When InTlSr$_2$BrCl$_5$ (P1, No. 1) is calculated with r2SCAN, the unit cell volume is 346.8 Å³, the number of atoms in the cell is 10 and the volume per atom is 34.68 Å³.
We ran rigid-ion Morse (force field) on Zr$_2$CaSrO$_6$ (I$\bar{4}$2m, No. 121) and found that its unit cell volume is 273.9 Å³ and its number of formula units Z is 2.
When WS$_3$ (P4/ncc, No. 130) is calculated with PBE (remark: doubtful), the unit cell volume is 440.7 Å³ and the number of formula units Z is 4.
When La$_3$NSe$_3$ (Pnma, No. 62) is calculated with r²SCAN+rVV10, the unit cell volume is 737.2 Å³ and the number of formula units Z is 4.
When MnFePt3 (C2/c) is calculated with r2SCAN, the unit cell volume is 292.2 Å³, the number of formula units Z is 4 and the volume per atom is 14.61 Å³.
We ran r2SCAN on chalcopyrite GaCuTe$_2$ and found that its unit cell volume (16 atoms) is 437.0 Å³ and its volume per atom is 27.31 Å³.
We ran PBE on HfBaCCl (R3m, No. 160) and found that its unit cell volume (hexagonal axes) is 251.3 Å³ and its number of formula units Z is 3.
When Al2NP (R3m) is calculated with LDA, the unit cell volume (hexagonal axes) is 175.1 Å³, the number of formula units Z is 3 and the volume per atom is 14.59 Å³.
We ran r²SCAN+rVV10 on Cd$_2$GeTeSe$_3$ (P1, No. 1) and found that its unit cell volume (7 atoms) is 197.0 Å³.
When ZrTiAs (I4/mmm) is calculated with HSE06, the unit cell volume (Z = 4) is 209.9 Å³ and the volume per atom is 17.49 Å³.
When Ag$_2$Zr$_3$Mg$_2$ (Cmmm, No. 65) is calculated with r2SCAN, the unit cell volume (14 atoms) is 299.9 Å³ and the volume per atom is 21.42 Å³.
When In4NP2Sb (P-4m2) is calculated with PBE, the unit cell volume (Z = 1) is 204.2 Å³.
We ran r²SCAN+rVV10 on Cr$_2$PbS$_4$ (P2/m, No. 10) and found that its unit cell volume (7 atoms) is 145.9 Å³.
When Mn$_3$BiSr$_3$N$_3$ (Fmmm, No. 69) is calculated with r2SCAN, the unit cell volume is 1540 Å³ and the number of formula units Z is 8.
When Al$_{24}$MnCr (C2/m, No. 12) is calculated with PBE, the unit cell volume is 840.8 Å³ and the number of formula units Z is 2.
We ran HSE06 on AlCoIrSc (I$\bar{4}$m2, No. 119) and found that its unit cell volume is 112.1 Å³ and its number of formula units Z is 2.
We ran r²SCAN+rVV10 on Ba2La2Bi3 (P213) and found that its unit cell volume is 1062 Å³ and its number of formula units Z is 4.
When C$_8$H$_8$N$_2$Br$_2$ (C2/m, No. 12) is calculated with r²SCAN+rVV10, the unit cell volume (40 atoms) is 465.2 Å³.
When Mn$_2$CuF$_6$ (P2, No. 3) is calculated with r²SCAN+U, the unit cell volume (18 atoms) is 222.7 Å³ and the volume per atom is 12.37 Å³.
We ran r²SCAN+rVV10 on CeTl$_2$Br$_2$Cl$_4$ (C2/m, No. 12) and found that its unit cell volume (Z = 2) is 557.8 Å³.
When BeZn3SeTe3 (Pmm2) is calculated with PBEsol, the unit cell volume (Z = 1) is 199.0 Å³.
When NiFeYSi$_2$ (I$\bar{4}$m2, No. 119) is calculated with r2SCAN, the unit cell volume (Z = 2) is 150.6 Å³.
We ran r2SCAN on GaVTiC (P$\bar{3}$m1, No. 164) and found that its unit cell volume (8 atoms) is 101.4 Å³.
We ran r2SCAN on CsAs$_2$F$_7$ (C2/m, No. 12) and found that its unit cell volume is 368.6 Å³ and its number of atoms in the cell is 20.
When SnGe (F222) is calculated with PET-MAD-S 1.6 (machine-learned potential), the unit cell volume is 557.3 Å³ and the number of formula units Z is 12.
When MoMgBa$_2$O$_6$ (Fm$\bar{3}$m, No. 225) is calculated with r²SCAN+U, the unit cell volume is 531.2 Å³, the number of atoms in the cell is 40 and the volume per atom is 13.28 Å³.
We ran r²SCAN+U on W$_4$RuMg$_3$O$_{16}$ (P2/c, No. 13) and found that its unit cell volume (48 atoms) is 525.6 Å³.
When ZnI$_2$ (P4$_2$/nmc, No. 137) is calculated with LDA, the unit cell volume (Z = 2) is 199.4 Å³.
When GaZn$_2$AgO$_4$ (I222, No. 23) is calculated with r2SCAN, the unit cell volume (16 atoms) is 202.5 Å³.
We ran PBE+D3 on Zn$_3$Hg$_2$CdO$_6$ (Cm, No. 8) and found that its unit cell volume (24 atoms) is 353.5 Å³ and its volume per atom is 14.73 Å³.
We ran r2SCAN on KLi2As (Pmmn) and found that its unit cell volume is 186.2 Å³ and its number of formula units Z is 2.
When ZrAlAgTe$_4$ (I$\bar{4}$, No. 82) is calculated with BEEF-vdW, the unit cell volume (14 atoms) is 508.0 Å³.